compound & symmetry & case & method & remark & result \\
\hline
HfRuCoAl & #216 & Ga-for-Al substitution, 1 in 8 & r2SCAN+SOC & - & ΔE$_{sub}$ 0.54 eV \\
V$_2$TcSi & #216 & - & PBEsol & - & total magnetic moment per atom 0.00 μ_B/atom \\
BaPt2Al9 & I41/amd & - & r2SCAN & - & L* (CIELAB colour) 83; a* 1; b* (CIELAB color) -1; chroma C* 1 \\
CuSiAsTe & #160 & - & LDA & - & lowest zone-center optical phonon frequency (negative if imaginary) 46.53 cm-1 \\
Li2Mg3BeIn2Te8 & C2 & - & r2SCAN+rVV10 & - & formation energy from the elements -0.80 eV/atom \\
AuAl (0001) & #193 & 7.1 Å film & HSE06 & doubtful: it includes the strain energy of another functional's geometry & specific surface energy 1.02 J/m² \\
Ag$_3$MnBr$_8$ & #12 & - & r2SCAN+U+rVV10 & - & layer exfoliation energy 15.7 meV Å⁻²; exfoliation energy E$_{exf}$ 70 meV atom⁻¹; density of states D(E$_F$) of the free-standing layer 0.45 per eV per atom; Φ$_{monolayer}$ 6.59 eV \\
Li$_2$O$_2$ (lithium peroxide) & #136 & - & r2SCAN & elastically unstable & stiffness coefficient c$_{11}$ 49.6 GPa; stiffness coefficient c$_{12}$ 53.1 GPa; stiffness coefficient c$_{13}$ 56.2 GPa; stiffness coefficient c$_{33}$ 146 GPa; stiffness coefficient c$_{44}$ 37.7 GPa; stiffness coefficient c$_{66}$ 61.4 GPa \\
Rb2Mn2C12O12·2H2O & P21/c & - & r2SCAN+rVV10 shifted to the HSE06 gap & - & direct optical absorption onset E$_{onset}$ at 1 μm⁻¹ 3.39 eV; computed onset–gap separation (E$_{onset}$ − E$_{gap}$) 0.00 eV; direct optical absorption coefficient α at λ = 589 nm 0.00 per μm; ideal solar cell efficiency η (thickness L = 0.5 μm, direct absorption) 0.8 % \\
Y$_6$ZnS$_4$ & #63 & - & r2SCAN & - & number of electrons in occupied 4d states per Y atom 2.2; band center ε_4d − E$_F$ of occupied Y states -2.86 eV; number of electrons in occupied 3d states per Zn atom 9.9; band center ε_3d − E$_F$ of occupied Zn states -7.07 eV; number of electrons in occupied 3p states per S atom 4.6; band center ε_3p − E$_F$ of occupied S states -5.40 eV \\
Pt$_7$InGe$_2$ & #139 & - & r2SCAN & - & Pt–Ge nearest-neighbor distance 2.49 Å; Pt–In nearest-neighbor distance 2.86 Å \\
Co$_2$TiGe & #216 & - & r2SCAN & - & volume per atom 12.9 Å³ per atom \\
Y$_2$Zn$_3$Ga & #25 & - & r2SCAN & - & number of electrons in occupied 4p states per Ga atom 2.9; band center ε_4p − E$_F$ of occupied Ga states -2.26 eV \\
K3VO(CO3)(O2)2 & Cm & - & r2SCAN & - & largest linear electro-optic coefficient 5.70 pm/V; maximum electro-optic figure of merit n³r 23.9 pm/V; maximum electro-optic figure of merit n³r/ε (ε along the field) 2.92 pm/V \\
Sc$_5$Sb$_4$Te & #71 & - & r2SCAN+rVV10 & - & g(E$_F$) 0.25 per eV per atom \\
BaAgBi & P63/mmc & - & r2SCAN+rVV10 & without LO-TO splitting & highest optical phonon frequency at Γ 128 cm-1 \\